Compound, Space group, Functional, Result
monoclinic Ta2NiSe4S2, No. 12, r2SCAN+rVV10, Ni 3d electron count per atom (filled states) 8.7; Ni 3d-band center vs. E_F (occupied states) -2.09 eV; Ta 5d electron count per atom (filled states) 3.8; Se 4p electron count per atom (filled states) 4.3; Se 4p-band center vs. E_F (occupied states) -3.28 eV; S 3p electron count per atom (filled states) 4.4
monoclinic Ba2RhPd, No. 11, r²SCAN, Ba 5p electron count per atom (filled states) 6.0; Ba 5p-band center vs. E_F (occupied states) -13.93 eV; Rh 4d electron count per atom (filled states) 8.8; Rh 4d-band center vs. E_F (occupied states) -1.65 eV; Pd 4d electron count per atom (filled states) 9.5; Pd 4d-band center vs. E_F (occupied states) -2.85 eV
cubic ScCoNiAl, No. 216, r²SCAN, Sc 3d electron count per atom (filled states) 2.1; Sc 3d-band center vs. E_F (occupied states) -2.33 eV; Co 3d electron count per atom (filled states) 7.9; Co 3d-band center vs. E_F (occupied states) -2.02 eV; Ni 3d electron count per atom (filled states) 8.8; Ni 3d-band center vs. E_F (occupied states) -2.20 eV
Cs2RbV3F12, P-1, r2SCAN+U, F 2p electron count per atom (filled states) 5.7; band center ε_2p − E_VBM of occupied F states -4.77 eV
monoclinic KMo2O2Cl7, No. 15, r2SCAN+U+rVV10, Cl 3p electron count per atom (filled states) 5.4; band center ε_3p − E_VBM of occupied Cl states -2.06 eV
tetragonal BaCa4Au5, No. 123, r²SCAN, Ba 5p electron count per atom (filled states) 6.0; Ba 5p-band center vs. E_F (occupied states) -14.24 eV; Au 5d electron count per atom (filled states) 9.8; Au 5d-band center vs. E_F (occupied states) -4.70 eV
triclinic C14H20CuN4O12Zn, No. 2, r2SCAN+rVV10, N 2p electron count per atom (filled states) 4.1; band center ε_2p − E_VBM of occupied N states -6.15 eV; H 1s electron count per atom (filled states) 0.5; band center ε_1s − E_VBM of occupied H states -6.87 eV; Cu 3d electron count per atom (filled states) 9.3; band center ε_3d − E_VBM of occupied Cu states -2.25 eV
monoclinic Cs4KReO6, No. 12, r²SCAN, O 2p electron count per atom (filled states) 5.0; band center ε_2p − E_VBM of occupied O states -1.61 eV